## gallium aluminum arsenide GaAlAs2 in Pna2_1
r²SCAN results
cell volume: 365.3 Å³
number of formula units Z: 4

## V6CN in C2/c
r²SCAN results
cell volume (Z = 4): 367.4 Å³

## Se5S3 in P1
HSE06+D3 results
cell volume (Z = 1): 242.3 Å³

## tin silicide SnSi2 in Cm
PET-MAD-S 1.6 (machine-learned potential) results
cell volume (Z = 8): 592.8 Å³

## Ta-Rh-Au compound Ta4Rh3Au5 in Cm
r2SCAN+D3(BJ)-ATM results
cell volume: 391.8 Å³
number of formula units Z: 2

## zirconium vanadium nitride ZrVN2 in P4/mmm
CHGNet 0.3.0 (machine-learned potential) results
cell volume (4 atoms): 43.04 Å³

## GaB3Sb4 in P-43m
MACE-MPA-0 (machine-learned potential) results
cell volume (Z = 1): 166.5 Å³

## rubidium cobalt fluoride RbCo2F6 in P4/nmm
r2SCAN+U results
cell volume: 256.5 Å³
number of atoms in the cell: 18

## InGa7(BF4)8 in I-42m
r²SCAN results
cell volume: 1501 Å³
number of formula units Z: 2

## In4SbBi3 in P-43m
HSE12s results
cell volume: 299.3 Å³
number of atoms in the cell: 8

## lithium thallium osmium oxide LiTlOs2O8 in C2/m
r²SCAN results
cell volume (Z = 2): 393.1 Å³

## Fe2Pd(P2O7)2 in P2_1/c
r2SCAN+U results
cell volume: 552.7 Å³
number of atoms in the cell: 42